DFT results

tetragonal RbMg4As3 (P4/mmm) / HSE06 hybrid DFT / volume of the conventional unit cell (8 atoms): 210.6 Å³
tetragonal Li4BaN2 (I41/amd) / PET-OMAD-S (machine-learned potential) / cell volume V (28 atoms): 409.2 Å³
WPt2Ge3 (Pmc21) / DFT (PBEsol) / unit-cell volume (Z = 2): 188.8 Å³
orthorhombic Ba2SrTi3O9 (Amm2) / DFT (PBE) / volume of the conventional unit cell (30 atoms): 390.4 Å³
tetragonal Ga4N3Bi (P-4m2) / DFT (PBE) / unit cell volume (Z = 1): 128.9 Å³ / volume per atom: 16.11 Å³
monoclinic NiSiTe (P21/c) / r2SCAN meta-GGA / unit cell volume (12 atoms): 216.2 Å³
tetragonal MnO (P42/mmc) / DFT (PBE) (remark: not the ground state) / unit cell volume (Z = 2): 46.30 Å³ / volume per atom: 11.58 Å³
monoclinic BaPtAs2 (P2/m) / BEEF-vdW / unit cell volume: 105.7 Å³ / number of atoms in the cell: 4
rhombohedral InSiTe3 (R-3) / DFT-LDA / conventional cell volume (hexagonal axes, Z = 6): 895.1 Å³
tetragonal Mg4Nb2Pd3Au3 (I4/mmm) / r2SCAN meta-GGA / unit cell volume (24 atoms): 396.6 Å³
hcp Co (P63/mmc) / DFT-LDA / cell volume V (2 atoms): 19.97 Å³
hcp Nb (P63/mmc) / DFT (PBEsol) / volume of the conventional unit cell (2 atoms): 35.98 Å³
tetragonal MoGeSi (P4/nmm) / DFT (PBE) / volume of the conventional unit cell: 87.69 Å³ / number of formula units Z: 2
Si2GeSn (P3m1) / r²SCAN+SOC / cell volume (8 atoms): 193.5 Å³ / volume per atom: 24.18 Å³
Rh5Ni4 (C2/m) / DFT (PBEsol) / cell volume (Z = 2): 219.9 Å³
monoclinic Ag2Al5 (C2/m) / AM05 / cell volume V: 227.0 Å³ / number of atoms in the cell: 14